Calculated properties

1. 4H-SiC, chlorine-carbon pair (ClC–CSi): r2SCAN (remark: C_Si–Cl_C can rearrange into a lower defect) ΔE relative to the closest pair (lowest found, q = +3, d = 3.61 Å) 1.70 eV